With PBE+D3(BJ)-ATM, we obtain for MoSi2-type AlAu2 a unit cell volume of 97.98 Å³ and a number of atoms in the cell of 6.
With r²SCAN, we obtain for Co5Li3Pt8 (P4/mmm) a unit cell volume of 213.8 Å³ and a number of atoms in the cell of 16.